Computed values

Q: What does r²SCAN give for the (100) surface of La2Rh3IrGe4 (P-4m2) (ending in LaRhIrGe2 over LaRh2Ge2)?
A: The electron work function is 4.09 eV.

Task: estimate the r²SCAN result for the tetragonal Ti3MoIr(110) surface (I4mm, No. 107).
Answer: electron work function 4.39 eV

Task: estimate the r²SCAN result for the hexagonal MgAu2Ga(10-13) surface (P6_3/mmc, No. 194).
Answer: electron work function 4.35 eV

Task: estimate the r²SCAN result for the trigonal HfRu3Ga2(10-10) surface (P-3m1, No. 164) (outermost layer half a plane of HfRu, subsurface RuGa).
Answer: electron work function 4.12 eV

Q: What does r²SCAN give for the (001) surface of LaPdGa (Pnma) (ending in Ga over Pd)?
A: The electron work function is 3.84 eV.

Task: estimate the SCAN+rVV10 result for a 2D sheet of monoclinic TaW2S4Se2 (Cm, No. 8) (1 ML) (remark: doubtful).
Answer: electron work function 5.51 eV

Q: What does r²SCAN give for the tetragonal SrRh2P2(105) surface (I4/mmm, No. 139)?
A: The electron work function is 3.23 eV.

Q: What does r²SCAN give for the tetragonal Cu3Sn(001) surface (I4/mmm, No. 139) (outermost layer CuSn, subsurface 2 Cu)?
A: The electron work function is 4.59 eV.